At the PBEsol+DMFT level, Ba2RuRhGe2 (P-4m2) (+1% uniaxial strain along [100]) shows a Sommerfeld coefficient γ of 8.400 mJ/(mol K²).
According to PBEsol+DMFT, NbZr3N4 (Pmmm) (on the lattice of HfZr3N4) has a Sommerfeld coefficient γ of 6.872 mJ/(mol K²).
At the PBEsol+DMFT level, TaTiCo6 (Pmm2) ((001) biaxial strain, ε = +2%) shows a Sommerfeld coefficient γ of 39.688 mJ/(mol K²).
At the PBEsol+DMFT level, RuIr3O8 (R-3) shows a Sommerfeld coefficient γ of 33.05 mJ/(mol K²).